DFT results

PBEsol run on indium nitride InN (F-43m, No. 216) finished: shear modulus (Hill average) = 52.69 GPa, Young's modulus (Hill average) = 139.9 GPa, elastic constant C11 = 172.4 GPa, elastic constant C12 = 116.4 GPa, elastic constant C44 = 80.33 GPa, highest zone-centre vibration of the computed cell = 560.5 cm⁻¹
r²SCAN+rVV10 run on scandium iridium chloride Sc7IrCl12 (R-3, No. 148) finished: net magnetic moment = 0.0 μB/atom
PBEsol run on zinc-blende CdS, ε_biax = +3% in the (001) plane finished: lowest optical phonon at the zone centre (negative if imaginary) = 218.5 cm⁻¹
Vashishta (force field) run on 2H-SiC, under uniaxial strain of -1.2% in the [0001] direction finished: energy relative to the unstrained cell = 1.341 meV/atom, uniaxial stress, positive in tension = -3.472 GPa
r2SCAN run on lutetium scandium telluride Lu3ScTe6 (C2/m, No. 12) finished: calculated least direct gap = 1.30 eV
PBEsol run on intermetallic BaMg2Hg2 (I4/mmm, No. 139) finished: density = 7.11 g/cm³, states at Fermi level = 0.63 per eV per atom
HSE06 run on spinel ZnAl2Se4 finished: calculated least direct gap = 2.57 eV; vs experiment: ZnAl2Se4 (I-4): band gap 3.68 eV (single crystal, 10 K, direct, from A exciton series limit, E||c, excitonic reflection spectra)
r2SCAN run on sodium lutetium fluoride NaLuF4 (P4/mmm, No. 123) finished: density = 6.00 g/cm³, energy above competing phases = 20 meV/atom